Q: What does PBEsol give for ordered Cd₀.₂₅Zn₀.₇₅S₀.₂₅Se₀.₇₅ (Cm)?
A: The compression modulus is 64 GPa.

Q: What does LDA give for MgLa2Al (Fm-3m)?
A: The compression modulus is 47 GPa.

Q: What does r2SCAN give for LaMn4Si2 (P42/mnm)?
A: The compression modulus is 80 GPa.

Q: What does r2SCAN give for Ti₆NiIn₂ (P6̄2m)?
A: The compression modulus is 111 GPa.

Q: What does r2SCAN+U give for Co₂Mn₃Ti(PO₄)₆ (P1)?
A: The compression modulus is 139 GPa.

Task: estimate the r2SCAN result for Tm₂S₃ (P6₃/mcm).
Answer: compression modulus 25 GPa

Task: estimate the r2SCAN+U result for NiVO₄ (Imma).
Answer: compression modulus 151 GPa

Task: estimate the r2SCAN result for IrCu₄Zn (Cmmm).
Answer: compression modulus 183 GPa